{"formula": "K2AgF6", "sg": "I4/mmm", "xc": "DFT (r2SCAN)", "cell volume V [Å³]": 283.0, "number of atoms in the cell": 18}
{"formula": "Y3LiSiSe7", "sg": "No. 173", "xc": "r²SCAN+rVV10", "conventional cell volume (24 atoms) [Å³]": 545.3}
{"formula": "La3Pt2NiIn3", "sg": "P-62m", "xc": "PET-OMat-S (machine-learned potential)", "cell volume [Å³]": 214.2, "number of formula units Z": 1}
{"formula": "L11 PdPt", "sg": "R-3m", "xc": "EAM (force field)", "unit-cell volume (hexagonal axes) [Å³]": 88.36, "number of atoms in the cell": 6}